Calculated properties

When Cu$_{2}$TlKCl$_{4}$ in #23 is calculated with r²SCAN+rVV10, the nearest neighbours (Cu–Cl) is 2.12 Å, the nearest neighbours (K–Cl) is 3.12 Å and the nearest neighbours (Tl–Cl) is 3.17 Å.
When Co$_{3}$MgP$_{8}$O$_{24}$ in #5 is calculated with r²SCAN+U, the nearest neighbours (P–O) is 1.47 Å, the nearest neighbours (Mg–O) is 2.00 Å and the nearest neighbours (Co–O) is 2.02 Å.
When Np$_{3}$YK$_{4}$O$_{12}$ in #229 is calculated with DFT (r2SCAN), the nearest neighbours (Np–O) is 2.00 Å, the nearest neighbours (Y–O) is 2.26 Å and the nearest neighbours (K–O) is 3.01 Å.
When Au$_{4}$IrSc$_{5}$ in #123 is calculated with DFT (r2SCAN), the nearest neighbours (Sc–Ir) is 2.82 Å and the nearest neighbours (Sc–Au) is 2.91 Å.
We ran DFT (r2SCAN) on AlSr$_{3}$N$_{3}$ in #14 and found that its nearest neighbours (Al–N) is 1.92 Å and its nearest neighbours (Sr–N) is 2.49 Å.
We ran DFT (r2SCAN) on In$_{3}$Cs$_{2}$ in #139 and found that its nearest neighbours (In–In) is 2.86 Å, its nearest neighbours (Cs–Cs) is 3.75 Å and its nearest neighbours (Cs–In) is 3.95 Å.
We ran DFT (r2SCAN) on Ga$_{3}$Pd$_{4}$Ca$_{2}$Si in #115 and found that its nearest neighbours (Pd–Ga) is 2.49 Å, its nearest neighbours (Pd–Si) is 2.49 Å and its nearest neighbours (Ca–Pd) is 3.22 Å.
We ran DFT (r2SCAN) on IrTi$_{6}$Sb in #200 and found that its nearest neighbours (Ti–Ti) is 2.42 Å, its nearest neighbours (Ti–Ir) is 2.82 Å and its nearest neighbours (Ti–Sb) is 2.88 Å.
When CdTeO3 in P21/c is calculated with DFT (r2SCAN), the nearest neighbours (Te–O) is 1.87 Å and the nearest neighbours (Cd–O) is 2.21 Å.
We ran DFT (r2SCAN) on Ag$_{2}$YCa$_{2}$ in #127 and found that its nearest neighbours (Ag–Ag) is 2.85 Å, its nearest neighbours (Y–Ag) is 3.11 Å and its nearest neighbours (Ca–Ag) is 3.19 Å.
We ran r²SCAN+rVV10 on BiAuCaBa in #216 and found that its nearest neighbours (Ba–Au) is 3.44 Å, its nearest neighbours (Ba–Bi) is 3.44 Å and its nearest neighbours (Ca–Au) is 3.44 Å.
We ran r²SCAN+rVV10 on AuCs$_{5}$I$_{4}$ in #87 and found that its nearest neighbours (Cs–Au) is 3.64 Å and its nearest neighbours (Cs–I) is 3.78 Å.
We ran DFT (r2SCAN) on Ca$_{8}$P$_{5}$Se in #82 and found that its nearest neighbours (Ca–P) is 2.87 Å and its nearest neighbours (Ca–Se) is 2.94 Å.
We ran DFT (r2SCAN) on LaCm$_{2}$N$_{3}$ in #12 and found that its nearest neighbours (Cm–N) is 2.50 Å and its nearest neighbours (La–N) is 2.61 Å.
When Sr2Pd4GaSb3 in P-4m2 is calculated with DFT (r2SCAN), the nearest neighbours (Pd–Ga) is 2.63 Å, the nearest neighbours (Pd–Sb) is 2.63 Å and the nearest neighbours (Sr–Sb) is 3.47 Å.
We ran r²SCAN+rVV10 on PdAg$_{2}$GeSe$_{4}$ in #82 and found that its nearest neighbours (Ge–Se) is 2.40 Å, its nearest neighbours (Pd–Se) is 2.47 Å and its nearest neighbours (Ag–Se) is 2.59 Å.